| formula | symmetry | system | method | result |
|---|---|---|---|---|
| La2Ir2Cu | Immm, orthorhombic | 193Ir Mössbauer spectrum | DFT-r2SCAN | δ(Ir) relative to metallic Ir 1.66 mm/s |
| Cr2IrPt | Pmm2, orthorhombic | 193Ir Mössbauer spectrum | DFT-r2SCAN | δ(Ir) relative to metallic Ir 0.90 mm/s |
| AgCoIrO6 | P-31c, trigonal | 193Ir Mössbauer spectrum | DFT-r2SCAN | δ(Ir) relative to metallic Ir 1.13 mm/s |
| ZrNb2Ir | F-43m | 193Ir Mössbauer spectrum | DFT-r2SCAN | δ(Ir) relative to metallic Ir 1.40 mm/s; Ir quadrupole splitting 0.00 mm/s |
| IrAuZn2 | P4/mmm, tetragonal | 193Ir Mössbauer spectrum | DFT-r2SCAN | δ(Ir) relative to metallic Ir -1.70 mm/s |
| Lu5Ir3 | P63/mcm | 193Ir Mössbauer spectrum | DFT-r2SCAN | δ(Ir) relative to metallic Ir 2.32 mm/s |
| IrCuSn2 | P-3m1, trigonal | 193Ir Mössbauer spectrum | DFT-r2SCAN | δ(Ir) relative to metallic Ir 0.19 mm/s |
| Mg8Ir2Bi | Cm | 193Ir Mössbauer spectrum | DFT-r2SCAN | δ(Ir) relative to metallic Ir 0.70 mm/s |
| W3Ir2N | P4132, cubic | 193Ir Mössbauer spectrum | DFT-r2SCAN | δ(Ir) relative to metallic Ir 0.80 mm/s |
| Sr3Cu2IrO9 | P-3m1, trigonal | 193Ir Mössbauer spectrum | DFT-r2SCAN | δ(Ir) relative to metallic Ir 0.80 mm/s |
| YbIr2Si2 | I4/mmm | 193Ir Mössbauer spectrum | DFT-r2SCAN | δ(Ir) relative to metallic Ir -0.05 mm/s |
| Y7Ir2Se2 | Imm2, orthorhombic | 193Ir Mössbauer spectrum | DFT-r2SCAN | δ(Ir) relative to metallic Ir 2.42 mm/s |
| CeIrSi | P213, cubic | 193Ir Mössbauer spectrum | DFT-r2SCAN | δ(Ir) relative to metallic Ir 1.70 mm/s |
| SrIrSi | P213, cubic | 193Ir Mössbauer spectrum | DFT-r2SCAN | δ(Ir) relative to metallic Ir 1.62 mm/s |
| RbNiIrCl6 | P312, trigonal | 193Ir Mössbauer spectrum | r2SCAN+rVV10 | δ(Ir) relative to metallic Ir -1.94 mm/s |
| CaTaIr2Al | I-4m2, tetragonal | 193Ir Mössbauer spectrum | DFT-r2SCAN | δ(Ir) relative to metallic Ir 2.31 mm/s |